* C3H10Cl2N2O4 [P-1]: LDA hole mass (harmonic mean over directions) 3.594 m_e
* LaY₇O₁₂ [C2/c, monoclinic], Ni_Y center, Wyckoff position 8f (0.22, 0.25, 0.72), at the chemical potential limit most favorable to the defect: r2SCAN with HSE06 band edges (remark: further charges may be stable) formation energy with Fermi level at valence band top (charge -3) 13.04 eV
* Ca₃TeO₆ [P2₁/c, monoclinic]: r2SCAN shifted to the HSE06 gap onset of direct absorption at 1 per μm 5.96 eV, theoretical onset above band gap 0.51 eV, onset of direct absorption at 10 per μm 6.21 eV, direct absorption at 589 nm 0.00 per μm, efficiency of an ideal solar cell 0.5 μm thick by direct absorption 0.0 %
* CoPdNi₄ [C2/m, monoclinic], +1.5% uniaxial deformation along [100]: HSE06 (remark: doubtful: the cells may be in different spin or electronic states, so their differences needn't come from the stated change) net magnetic moment 0.93 μB/atom
* ordered Sr₃.₅Ca₀.₅RhO₆ [R32, rhombohedral]: r2SCAN rms displacement at 298 K (Sr, c) 0.076 Å, rms displacement at 298 K (Sr, perpendicular to c) 0.079 Å, rms displacement at 298 K (Ca, c) 0.066 Å, rms displacement at 298 K (Ca, perpendicular to c) 0.080 Å, rms displacement at 298 K (Rh, c) 0.055 Å, rms displacement at 298 K (Rh, perpendicular to c) 0.060 Å
* ordered CdTe₀.₇₅Se₀.₂₅ [Pmm2, orthorhombic]: r2SCAN+rVV10 volume 33.0 Å³/atom
* Cu5Zn7 [C2/m]: r2SCAN wavelength (dip in reflectance) 540 nm, reflectance (dip in reflectance) 58 %
* AgTaP2O6(P2O7) [P212121]: r2SCAN mean longitudinal polar phonon 68 meV
* NOF₃ [Pa-3, cubic]: r2SCAN theoretical band gap 6.03 eV
* K₃Ta₂AsSe₁₁ [Cc, monoclinic]: r2SCAN + SOC valence spin splitting 31 meV, conduction spin splitting 4 meV
* a-SiO₂/largely crystalline HfO₂ with a layer of (Pr,Sr)Ox, Pr:Sr = 75:25: r2SCAN (remark: a learned potential made the glass) threshold shift -0.801 V, added thickness 2.737 Å, energy per cation from its crystalline oxide -0.679 eV
* RbGaSi₃O₈ [P-1, triclinic]: HSE06 theoretical band gap 6.50 eV
* La3InAl [Cmcm]: r2SCAN volume 31.4 Å³/atom
* Pb5GeO8 [P-1], -1% biaxial strain in the (001) plane: rev-vdW-DF2 energy relative to the unstrained cell 1.532 meV/atom, mean in-plane stress, positive in tension -1.351 GPa
* Ag₂Te₅ [R-3m, rhombohedral]: r2SCAN root-mean-square Fermi velocity 8.20 10⁵ m/s, plasma frequency along a 5.67 eV, plasma frequency along b 5.67 eV, plasma frequency along c 6.86 eV
* Hf3TaGaC3 [R3m]: r2SCAN volume 13.9 Å³/atom
* PbTe [I4/mmm, tetragonal]: r2SCAN+rVV10 gap slope with pressure -443 meV/GPa, theoretical gap slope with log volume 9.33 eV, theoretical least direct gap slope with log volume 4.59 eV, hydrostatic bulk modulus 21.1 GPa; vs measured: PbTe (Fm-3m): pressure slope of the gap -70 meV/GPa; PbTe (NaCl-type, Fm-3m): bulk modulus 38.9 GPa (298 K, X-ray diffraction)
* Hf2ZrSnS8 [C2/m], sheet, 3 layers: rVV10 cleavage energy 0.39 J/m2
* Ba₃Cr₂TaO₉ [Ama2, orthorhombic]: r2SCAN+U mean electron effective mass 3.60 m_e
* Bi₂(SO₄)₃ [C2/c, monoclinic]: r2SCAN electron mass (at 2° from the normal to the ab plane) 1.7 m_e, electron mass (along b) 2.3 m_e, electron mass (at 2° from a) 5.3 m_e
* BaSrCrWO₆ [F-43m, cubic]: r2SCAN density 7.45 g/cm³, energy above competing phases 38 meV/atom, cohesive energy 6.02 eV/atom, states at Fermi level 0.17 per eV per atom
* HfV2Al4 [I4/mmm]: PET-OMAD-S (machine-learned potential) lowest optical phonon at the zone centre (negative if imaginary) 117.7 cm⁻¹
* BaPt₂S₃ [P4₁2₁2, tetragonal]: r2SCAN with HSE06 band edges p type limit above valence band -0.57 eV, n type limit below conduction band 0.32 eV
* ordered MoSi₀.₇₅Ge₀.₂₅ [C2/m, monoclinic]: PET-MAD-S 1.6 (machine-learned potential) volume 14.8 Å³/atom
* YCuSe2 [P3m1], at 300 K: r2SCAN lattice thermal conductivity within one 100 nm grain (a) 2.3 W/(m K), lattice thermal conductivity within one 100 nm grain (b) 2.3 W/(m K), lattice thermal conductivity within one 100 nm grain (c) 1.4 W/(m K)
* MnPd2Cu [I4/mmm]: r2SCAN unscreened plasma energy of free electrons 5.11 eV, least unscreened plasma energy over polarisations 4.99 eV, plasmonic quality −ε1/ε2 at 633 nm 0.02, sunlight absorbed by an opaque piece 39 %, daylight through a 10 nm film 15 %, width of hyperbolic range 0.00 eV
* Cu₂Au₇Ga₂ [C2/m, monoclinic]: r2SCAN colour CIELAB (L*) 86, colour CIELAB (a*) 4, colour CIELAB (b*) 10, colour CIELAB (C*) 11
* WSe₂ [P-6m2, hexagonal]: r2SCAN + SOC (remark: The undoped crystal's own electrons and holes change the coefficient by 10 μV/K or more up to 10¹⁸ per cm³ at 900 K, and the second set's often at heavier doping and lower temperature too. Those values hang on the gap, and on giving electrons and holes the same relaxation time. r2SCAN usually makes a gap too narrow. HSE06 gives these bands a gap of 1.42 eV) undoped Seebeck coefficient (c, 600 K) -386 μV/K
* Sc₂ZrB₆ [P6/mmm, hexagonal]: r2SCAN mean Bader basin volume (Sc) 9.3 Å³, mean Bader basin volume (Zr) 12.1 Å³, mean Bader basin volume (B) 10.1 Å³
* CaTiW(PO₄)₃ [Cc, monoclinic]: r2SCAN+U field gradient Vzz (Ca) -4.48 ×10²¹ V/m², field gradient's asymmetry (Ca) 0.07, quadrupole coupling size (Ca) 4.42 MHz, highest NQR line (Ca) 0.947 MHz, field gradient Vzz (Ti) -9.18 ×10²¹ V/m², field gradient's asymmetry (Ti) 0.12
* Sr₂ZnTaO₆ [C2/m, monoclinic]: r2SCAN nearest neighbours (Ta–O) 1.97 Å, nearest neighbours (Zn–O) 2.03 Å, nearest neighbours (Sr–O) 2.54 Å
* K₃BiTe₃ [P2₁3, cubic], calculated at 300 K: r2SCAN+rVV10 frequency below which heat is carried in 100 nm grains (50%) 19 cm-1, frequency below which heat is carried in 100 nm grains (90%) 45 cm-1